{"formula": "IrBiYSe₅", "sg": "C2/m, no. 12", "xc": "r2SCAN+rVV10", "unit-cell volume (Z = 4) [Å³]": 757.8}
{"formula": "matlockite-type GdOCl", "xc": "r²SCAN", "unit-cell volume [Å³]": 108.0, "number of atoms in the cell": 6, "volume per atom [Å³]": 18.00}
{"formula": "Cr₅Ge₃C", "sg": "P6₃/mcm, no. 193", "xc": "r²SCAN", "unit-cell volume [Å³]": 234.4, "number of formula units Z": 2}
{"formula": "beta-Ga₂O₃", "xc": "r²SCAN", "unit-cell volume [Å³]": 210.0, "number of formula units Z": 4}
{"formula": "MoTa₄C₅", "sg": "P6₃/mmc, no. 194", "xc": "r²SCAN", "unit-cell volume (Z = 2) [Å³]": 218.8}
{"formula": "ZnRe", "sg": "P-6m2, no. 187", "xc": "r²SCAN", "unit-cell volume (10 atoms) [Å³]": 143.9}
{"formula": "BiHfBaNaO₆", "sg": "F-43m, no. 216", "xc": "r²SCAN", "unit-cell volume [Å³]": 568.6, "number of atoms in the cell": 40, "volume per atom [Å³]": 14.21}
{"formula": "ZnMg₃O₄", "sg": "P-43m, no. 215", "xc": "PBEsol+D3(BJ)", "unit-cell volume [Å³]": 95.02, "number of atoms in the cell": 8}
{"formula": "CuAg₂Co₂", "sg": "C2/m, no. 12", "xc": "PET-OMat-S (machine-learned potential)", "unit-cell volume [Å³]": 139.8, "number of formula units Z": 2, "volume per atom [Å³]": 13.98}
{"formula": "AgAuMg₂", "sg": "I-4m2, no. 119", "xc": "PBEsol", "unit-cell volume (Z = 2) [Å³]": 138.7}
{"formula": "Zn₂Sc₅Te", "sg": "I4/mcm, no. 140", "xc": "r²SCAN", "unit-cell volume [Å³]": 679.7, "number of atoms in the cell": 32}
{"formula": "SnMg₄SiO₈", "sg": "I-4, no. 82", "xc": "rigid-ion Morse (force field)", "unit-cell volume (28 atoms) [Å³]": 355.3, "volume per atom [Å³]": 12.69}
{"formula": "CaNaF₃", "sg": "Pnma, no. 62", "xc": "r²SCAN", "unit-cell volume (Z = 4) [Å³]": 285.2}
{"formula": "Cu₂AgBa", "sg": "R-3m, no. 166", "xc": "r2SCAN+SOC", "unit-cell volume (hexagonal axes, Z = 3) [Å³]": 281.3, "volume per atom [Å³]": 23.44}
{"formula": "Al₂Mn₂YC", "sg": "P4/mmm, no. 123", "xc": "PBEsol", "unit-cell volume (Z = 1) [Å³]": 82.91}
{"formula": "Zn4S3Se", "sg": "P3m1", "xc": "WC", "unit-cell volume [Å³]": 159.5, "number of atoms in the cell": 8}
{"formula": "wurtzite GaN", "sg": "P63mc", "xc": "AM05", "unit-cell volume (4 atoms) [Å³]": 45.37}
{"formula": "Mg4SSe2Te", "sg": "P-4m2", "xc": "PET-OMat-S (machine-learned potential)", "unit-cell volume [Å³]": 221.1, "number of atoms in the cell": 8}
{"formula": "Cs4AsP5", "sg": "Cm", "xc": "PBEsol+D3(BJ)", "unit-cell volume [Å³]": 660.2, "number of atoms in the cell": 20, "volume per atom [Å³]": 33.01}
{"formula": "Be₄Cu₃As", "sg": "Im-3m, no. 229", "xc": "r²SCAN", "unit-cell volume (Z = 2) [Å³]": 167.0, "volume per atom [Å³]": 10.44}
{"formula": "La3P2", "sg": "Immm", "xc": "r2SCAN+rVV10", "unit-cell volume (Z = 2) [Å³]": 316.7, "volume per atom [Å³]": 31.67}
{"formula": "GaHoGe", "sg": "P6₃/mmc, no. 194", "xc": "r²SCAN", "unit-cell volume (Z = 2) [Å³]": 120.3}
{"formula": "orthorhombic SiSe2", "sg": "Ibam", "xc": "r2SCAN+D3(BJ)", "unit-cell volume (12 atoms) [Å³]": 335.5}
{"formula": "BiCaKBr₆", "sg": "P-31c, no. 163", "xc": "r2SCAN+rVV10", "unit-cell volume (Z = 2) [Å³]": 649.4}
{"formula": "Ga₂Cs₂AsPO", "sg": "Cm, no. 8", "xc": "WC", "unit-cell volume [Å³]": 351.8, "number of atoms in the cell": 14}
{"formula": "CaPdSi3", "sg": "I4mm", "xc": "r²SCAN", "unit-cell volume (10 atoms) [Å³]": 175.9}
{"formula": "In2Ga3AsP4", "sg": "Imm2", "xc": "PET-OMat-S (machine-learned potential)", "unit-cell volume [Å³]": 471.5, "number of formula units Z": 2}
{"formula": "GaZn₃Cu", "sg": "Cmcm, no. 63", "xc": "r²SCAN", "unit-cell volume (20 atoms) [Å³]": 286.4}
{"formula": "Co2Si2Ge", "sg": "P-3m1", "xc": "HSE06", "unit-cell volume (5 atoms) [Å³]": 60.32}
{"formula": "Pb₄Au₄YLa₃", "sg": "C2/m, no. 12", "xc": "PET-OMat-S (machine-learned potential)", "unit-cell volume [Å³]": 654.8, "number of atoms in the cell": 24, "volume per atom [Å³]": 27.28}
{"formula": "ZnMgSSe", "sg": "P3m1, no. 156", "xc": "PET-MAD-S 1.6 (machine-learned potential)", "unit-cell volume [Å³]": 91.21, "number of formula units Z": 1, "volume per atom [Å³]": 22.80}
{"formula": "HgSrGeSe₄", "sg": "Ama2, no. 40", "xc": "r²SCAN", "unit-cell volume (Z = 4) [Å³]": 799.2, "volume per atom [Å³]": 28.54}